First-principles data

| crystal | symmetry | theory | distance to the convex hull [meV/atom] | cohesive energy (E_coh) [eV per atom] | total DOS at the Fermi energy [per eV per atom] | bare electronic specific heat coefficient γ [mJ/(mol K²)] | crystallographic density D_x [g/cm3] | formation energy with SOC [eV per atom] |
|---|---|---|---|---|---|---|---|---|
| Ba2CaPd4Sn3 | P-4m2 | r²SCAN | 40 | 4.00 | 0.62 | 14.7 | 7.22 | -0.762 |